Compound	Symmetry	Method	Result
Pd-Zn compound Pd3Zn5	Fmmm, #69	r²SCAN	real dielectric function ε1(633 nm) -10; imaginary part of the dielectric function at 633 nm 8.3
Zr4GaAsN2	P-6m2, #187	r²SCAN	real dielectric function ε1(633 nm) 3.1; imaginary part of the dielectric function at 633 nm 21
La-Cu compound La2Cu	I4/mmm, #139	r²SCAN	real dielectric function ε1(633 nm) -8.4; imaginary part of the dielectric function at 633 nm 21
La-Ag-Ga compound La2AgGa3	Fmmm, #69	r²SCAN	real dielectric function ε1(633 nm) 1.8; imaginary part of the dielectric function at 633 nm 15
Y-Mg-Pt compound YMg2Pt9	R-3m, #166	r²SCAN	real dielectric function ε1(633 nm) -12; imaginary part of the dielectric function at 633 nm 25
Mn3P	I-4	r²SCAN	imaginary part of the dielectric function at 633 nm 21
GdGa2	P6/mmm	r²SCAN	real dielectric function ε1(633 nm) -0.07; imaginary part of the dielectric function at 633 nm 14
RhAgZn2	P4/mmm	r²SCAN	real dielectric function ε1(633 nm) 2.4; imaginary part of the dielectric function at 633 nm 13
CaRu2Zn2C	P4/mmm	r²SCAN	real dielectric function ε1(633 nm) 8.9; imaginary part of the dielectric function at 633 nm 15
Ag-Zn-Al compound Ag2Zn3Al3	C2/m, #12	r²SCAN	real dielectric function ε1(633 nm) -17; imaginary part of the dielectric function at 633 nm 29
rubidium actinium tantalum oxide (Rb2AcTa2O7)	I4/mmm, #139	r²SCAN	real dielectric function ε1(633 nm) 2.2; imaginary part of the dielectric function at 633 nm 0.24
strontium technetium nitride (Sr3TcN3)	R-3, #148	r²SCAN	real dielectric function ε1(633 nm) 3.5; imaginary part of the dielectric function at 633 nm 4.8
Y2Pt4In3Sn	P-4m2	r²SCAN	real dielectric function ε1(633 nm) -3.8; imaginary part of the dielectric function at 633 nm 14
Ba-Zn compound Ba3Zn11	Immm, #71	r²SCAN	real dielectric function ε1(633 nm) -2.1; imaginary part of the dielectric function at 633 nm 17
Sc-Ni-Pt compound Sc6Ni2Pt	Immm, #71	r²SCAN	real dielectric function ε1(633 nm) -2.6; imaginary part of the dielectric function at 633 nm 22
Ba-Sr-Mg compound Ba2SrMg	P4mm, #99	r²SCAN	real dielectric function ε1(633 nm) -6.0; imaginary part of the dielectric function at 633 nm 8.3
Ca-Cu-Ga compound Ca2CuGa3	Pmm2, #25	r²SCAN	real dielectric function ε1(633 nm) -5.9; imaginary part of the dielectric function at 633 nm 22
Ba-Au-Ga compound Ba3Au3Ga2	Cmcm, #63	r²SCAN	real dielectric function ε1(633 nm) -3.6; imaginary part of the dielectric function at 633 nm 14
niobium aluminum telluride (Nb6AlTe)	Pm-3, #200	r²SCAN	real dielectric function ε1(633 nm) 2.1; imaginary part of the dielectric function at 633 nm 27
rock-salt ScBi	Fm-3m	r2SCAN+rVV10	real dielectric function ε1(633 nm) 9.1; imaginary part of the dielectric function at 633 nm 18
Ca-Y-Rh compound Ca2YRh	Amm2, #38	r2SCAN+rVV10	real dielectric function ε1(633 nm) -3.8; imaginary part of the dielectric function at 633 nm 11
AuZn	I41/amd	r²SCAN	real dielectric function ε1(633 nm) -22; imaginary part of the dielectric function at 633 nm 26
Sr-Sc-Au compound SrScAu2	Fm-3m, #225	r²SCAN	real dielectric function ε1(633 nm) -4.1; imaginary part of the dielectric function at 633 nm 10
calcium germanide (Ca5Ge4)	C2/m, #12	r²SCAN	real dielectric function ε1(633 nm) 14; imaginary part of the dielectric function at 633 nm 13
Sr2MnO3Br	P4/nmm, #129	r2SCAN+U+rVV10	real dielectric function ε1(633 nm) 3.8; imaginary part of the dielectric function at 633 nm 0.83
SrAu2GaSn	P4/nmm	r²SCAN	real dielectric function ε1(633 nm) -12; imaginary part of the dielectric function at 633 nm 18
Mg-Pd-Zn compound Mg2PdZn5	I4/mmm, #139	r²SCAN	real dielectric function ε1(633 nm) -25; imaginary part of the dielectric function at 633 nm 18
Sc-W-Ru compound Sc5WRu6	Cmmm, #65	r²SCAN	real dielectric function ε1(633 nm) 7.9; imaginary part of the dielectric function at 633 nm 24
BaRh5P3	Cmcm	r²SCAN	real dielectric function ε1(633 nm) 3.7; imaginary part of the dielectric function at 633 nm 23
Mg-Au-Sn compound Mg4Au2Sn	R-3m, #166	r²SCAN	real dielectric function ε1(633 nm) -14; imaginary part of the dielectric function at 633 nm 27
PrPtSn	P-62m	r²SCAN	real dielectric function ε1(633 nm) 6.6; imaginary part of the dielectric function at 633 nm 25
nickel palladium telluride (NiPdTe)	Pnma, #62	r²SCAN	real dielectric function ε1(633 nm) -4.5; imaginary part of the dielectric function at 633 nm 16